{"compound": "CuAl3As2Se2", "space_group": "No. 115", "method": "DFT-PBEsol", "remark": "without LO-TO splitting", "top zone-centre optical mode [1/cm]": 394}
{"compound": "Ca8CuSn2", "space_group": "C2/m", "method": "DFT-r2SCAN", "elastic modulus c44 [GPa]": 24.5, "elastic modulus c55 [GPa]": 11.5, "elastic modulus c66 [GPa]": 29.6, "elastic modulus c15 [GPa]": -7.1, "elastic modulus c25 [GPa]": 3.3, "elastic modulus c35 [GPa]": -3.2}
{"compound": "Ti-Mo compound TiMo7", "space_group": "No. 166", "method": "DFT-r2SCAN", "volume-normalized absorption cross section of a small nanosphere in water (400–700 nm) [μm²/μm³]": 9.9, "volume-normalized absorption cross section of a small nanosphere in water (700–1350 nm) [μm²/μm³]": 3.7}
{"compound": "Sc4Zr2Bi2ON", "space_group": "No. 139", "method": "rMS-RPBEl", "atomic volume [A^3/atom]": 18.7}